compound & space group & method & result \\
\hline
Na3LiNb4O12 & C2 & r²SCAN & unit-cell volume 539.3 Å³; number of formula units Z 2 \\
rock-salt TaC & Fm-3m & r2SCANh & unit cell volume 88.32 Å³; number of formula units Z 4 \\
CrHoO4Br & C2/m & r²SCAN & volume of the conventional unit cell 455.3 Å³; number of formula units Z 4 \\
barium hydride nitride & R-3m & r2SCANh & unit cell volume (hexagonal axes) 287.9 Å³; number of formula units Z 3 \\
V3AsTe3 & P63/m & r²SCAN & conventional cell volume (14 atoms) 340.5 Å³ \\
wurtzite InP & P63mc & PET-MAD-S 1.6 (machine-learned potential) & cell volume 102.9 Å³; number of formula units Z 2 \\
V2MoCr & Fm-3m & MACE-MPA-0 (machine-learned potential) & unit cell volume 215.9 Å³; number of formula units Z 4 \\
Ru5Mn3Nb & R3 & r²SCAN & volume of the unit cell (hexagonal axes) 384.2 Å³; number of atoms in the cell 27 \\
AlFe4VSi2 & R-3m & GGA-PBEsol & cell volume V (hexagonal axes, 24 atoms) 255.2 Å³ \\
Au2Ba3As4 & C2/m & r2SCAN+rVV10 & unit-cell volume 499.7 Å³; number of formula units Z 2 \\
ordered Ga0.2Al0.8As & Imm2 & PET-MAD-S 1.6+D3(BJ) (machine-learned potential) & conventional cell volume (20 atoms) 451.2 Å³ \\
Rh2Mg5 & R-3m & r²SCAN & unit-cell volume (hexagonal axes) 362.7 Å³; number of atoms in the cell 21 \\
GaFeGe & Fddd & r²SCAN & unit cell volume 698.9 Å³; number of atoms in the cell 48 \\
TiHf2N2 & P63mc & r²SCAN & unit cell volume 129.4 Å³; number of formula units Z 2 \\
silicon(IV) oxide & R32 & PET-MAD-S 1.6 (machine-learned potential) & unit cell volume (hexagonal axes, 27 atoms) 431.0 Å³ \\
PuLiSb & P63/mmc & GGA-PBE & unit cell volume (6 atoms) 141.0 Å³ \\
Bi4ZnAu3Ba2 & P-4m2 & r2SCAN+rVV10 & cell volume V (Z = 1) 284.7 Å³ \\
Tl4CuIr3La2 & P-4m2 & PET-OMat-S (machine-learned potential) & unit cell volume (10 atoms) 233.4 Å³ \\
PtRu7 & Im-3m & GGA-PBEsol & cell volume V 223.9 Å³; number of atoms in the cell 16; volume per atom 14.00 Å³ \\
PbFCl-type yttrium sulfofluoride & - & r²SCAN & cell volume V (Z = 2) 97.32 Å³; volume per atom 16.22 Å³ \\
Ca2GaC2N5 & Cm & r²SCAN & unit cell volume (Z = 16) 2150 Å³; volume per atom 13.44 Å³ \\
2H-CuScO2 & - & HSE06 & unit-cell volume (8 atoms) 103.0 Å³ \\
Ag2BaGe2 & I4/mmm & HSE12s+SOC & conventional cell volume (10 atoms) 232.5 Å³; volume per atom 23.25 Å³ \\
Fe2EuB6 & Immm & r²SCAN & conventional cell volume (18 atoms) 163.3 Å³ \\